Calculated properties

Q: What does r²SCAN give for Er5Si3 (space group P6_3/mcm, #193)?
A: The distance between the nearest erbium and silicon atoms is 2.87 Å.

Q: What does r²SCAN shifted to the HSE06 gap give for KNaPtP2 (space group Cmcm)?
A: The calculated excess of the optical onset over the energy gap is 0.29 eV, the photon energy at which the direct absorption coefficient reaches 10 μm⁻¹ is 1.36 eV, the direct contribution to the absorption coefficient at 589 nm is 16 per μm and the ideal solar cell efficiency η (thickness L = 0.5 μm, direct absorption) is 20.6 %.

Task: estimate the r²SCAN+rVV10 result for WSSe/phosphorene bilayer.
Answer: interface binding energy 18.8 meV Å⁻², vertical distance between the layers 3.52 Å and interface dipole barrier -0.0851 eV

Task: estimate the r²SCAN result for Ti3PdN (space group Pm-3m, #221).
Answer: unscreened Drude plasma energy 3.39 eV, lowest plasmon frequency 13.36 eV, LSPR quality factor −ε′/ε″ (λ = 633 nm) 0.05, total solar absorptance of an opaque surface 46 %, luminous transmittance of a 10 nm thick film 21 % and mean imaginary part of the interband dielectric function from 800 to 2500 nm 26

Task: estimate the r²SCAN with HSE06 band edges result for the Ti5Sn3/SiGe(001) interface (remark: this method failed its lab check).
Answer: n-type Schottky barrier 0.76 eV and p-type Schottky barrier 0.28 eV

Q: What does r²SCAN+rVV10 give for PbSnTe2 (space group P4/mmm, #123)?
A: The shear elastic modulus is 29.4 GPa, the modulus of elasticity is 72.6 GPa, the negative ratio of transverse to axial strain is 0.23, the crystallographic density Dx is 7.31 g/cm³, the bulk modulus B is 45.6 GPa and the A^U is 2.5.

Task: estimate the r²SCAN result for VFeAlC (space group P-3m1, #164).
Answer: principal EFG component Vzz at the Al site -2.89 ×10²¹ V/m², η of the EFG at Al 0.00, Al NQCC (absolute value) 10.2 MHz and position of the highest-frequency peak in the aluminum NQR spectrum 3.07 MHz

Q: What does Boltzmann equation in r²SCAN give for Lu3AlO6 (space group R-3, #148)?
A: The off-diagonal share of the lattice thermal conductivity at 300 K from r2SCAN Boltzmann transport is 3.56 %, the ratio of κL in the most conductive direction to that in the least conductive at 300 K (Boltzmann transport, r²SCAN) is 1.13, the r2SCAN BTE phonon thermal conductivity κph in the direction of poorest heat conduction at 300 K is 10.60 W/mK, the mean ratio of phonon line width to phonon frequency at 300 K (DFT-BTE, r2SCAN) is 1.49 % and the isotropic average of the lattice thermal conductivity at 300 K at the r2SCAN level is 11.5 W/mK.

Q: What does HSE06 give for BaYLiSSe2 (space group Cmcm, #63) (constrained to the BaScLiSSe2 lattice)?
A: The calculated direct gap Eg,dir is 2.508 eV.

Task: estimate the HSE06 result for FeAuI4 (space group I-4, #82).
Answer: calculated VBM–CBM gap 1.78 eV

Q: What does r²SCAN+rVV10 give for RbNa2Hg2Br7 (space group Imm2, #44)?
A: The average volume per atom is 30.7 Å³ per atom.

Q: What does r²SCAN give for a neutral P vacancy (site 3 of 3) in Ca2Cu6P5 (space group I4/mmm) (26-atom cell, from the pure elements)?
A: The defect formation energy is 1.66 eV.